DFT results

Crystal, Symmetry, System, Method, Remark, Result
wurtzite beryllium oxide, -, O self-interstitial (Oᵢ), r2SCAN with HSE06 band edges, further charges may be stable, emission FWHM at room temperature for hole capture in charge state -2 1.13 eV
Si2ON2, Cmc21, -, r2SCAN0, -, theoretical bandgap energy 7.68 eV